Q: What does DFT-r2SCAN give for monoclinic cobalt monogermanide (CoGe) (C2/m)?
A: The E$_{hull}$ is 58 meV per atom, the cohesive energy (E$_{coh}$) is 4.35 eV atom⁻¹, the Fermi-level density of states is 0.48 per eV per atom, the band value of the electronic specific heat coefficient is 2.26 mJ/(mol K²) and the density is 8.42 g cm⁻³.
In experiments on CoGe (C2/m), the density is 8.24 g/cm³ (Ni3Sn4 type, pycnometric).

Q: What does DFT-r2SCAN give for Ca3CrN3 (P63/m)?
A: The E$_{hull}$ is 31 meV per atom, the cohesive energy (E$_{coh}$) is 4.50 eV atom⁻¹, the Fermi-level density of states is 0.28 per eV per atom, the band value of the electronic specific heat coefficient is 4.55 mJ/(mol K²) and the density is 3.12 g cm⁻³.